{"formula": "ZrCaO2", "sg": "R-3m", "xc": "r²SCAN", "net magnetic moment μ [μ_B/atom]": 0.0}
{"formula": "MnP (manganese phosphide)", "sg": "Fm-3m", "experimental value": "MnP (MnP type, Pnma): saturation moment per atom = 0.645 μB (in a saturating field, ferromagnetic state; metamagnetic below 50 K)", "xc": "r²SCAN", "net magnetic moment μ [μ_B/atom]": 1.9}